Simulation summary

ZnSe (zinc selenide) by rSCAN → directional harmonic mean hole mass ⟨1/mh*⟩⁻¹ 0.278 m₀ [experiment: hole mass 0.6 m_e (zincblende)]
ZnO (zinc oxide), (0001) biaxial strain, ε∥ = +2.25%, ε⊥ = 0 by DFT-r2SCAN → directional harmonic mean hole mass ⟨1/mh*⟩⁻¹ 0.543 m₀, E_strain 12.12 meV atom⁻¹, average in-plane stress (tensile positive) 7.036 GPa [experiment: unstrained ZnO (wurtzite, P63mc): hole mass 0.59 m_e]
NaH2N (I-4), at 2 GPa by optB88-vdW (remark: doubtful) → directional harmonic mean hole mass ⟨1/mh*⟩⁻¹ 4.677 m₀
Ga7AlP8 (P-4m2), +1.2% biaxial strain in the (001) plane by DFT-PBEsol → directional harmonic mean hole mass ⟨1/mh*⟩⁻¹ 0.219 m₀, E_strain 2.455 meV atom⁻¹, average in-plane stress (tensile positive) 1.604 GPa
AlB3N4 (Cm) by DFT (LDA) → directional harmonic mean hole mass ⟨1/mh*⟩⁻¹ 0.962 m₀, ΔE_mix vs. P63mc AlN and P63mc BN 288.7 meV atom⁻¹
GeSiO4 (Cmmm) by GLLB-SC → directional harmonic mean hole mass ⟨1/mh*⟩⁻¹ 1.503 m₀
trigonal CaAlSiH (P3m1), -2% (0001) biaxial strain by PBEsol+D3 (remark: doubtful: the gap is so narrow that the bands may be inverted) → directional harmonic mean hole mass ⟨1/mh*⟩⁻¹ 0.267 m₀
tetragonal indium scandium nitride InScN2 (P-4m2) by DFT-PBEsol → directional harmonic mean hole mass ⟨1/mh*⟩⁻¹ 1.111 m₀, G_VRH 44.19 GPa, aggregate Young's modulus Y (VRH) 120.0 GPa, C11 232.0 GPa, C12 75.98 GPa
cubic rubidium potassium iodide Rb3KI4 (Pm-3m) by DFT-PBE → directional harmonic mean hole mass ⟨1/mh*⟩⁻¹ 1.201 m₀, G_VRH 5.01 GPa, aggregate Young's modulus Y (VRH) 12.80 GPa, maximum zone-centre phonon frequency ω_max of the modelled cell 76.79 cm-1, ΔE_mix vs. Fm-3m KI and Fm-3m RbI 4.617 meV atom⁻¹, Poisson's ratio (Voigt–Reuss–Hill average) 0.276
matlockite-type SrFCl by DFT-PBE (remark: doubtful) → directional harmonic mean hole mass ⟨1/mh*⟩⁻¹ 1.647 m₀
Al5P4As (R3m) by DFT-PBEsol → directional harmonic mean hole mass ⟨1/mh*⟩⁻¹ 0.355 m₀
cubic lithium magnesium arsenide LiMgAs (F-43m), P = 20 GPa by DFT (LDA) → directional harmonic mean hole mass ⟨1/mh*⟩⁻¹ 0.317 m₀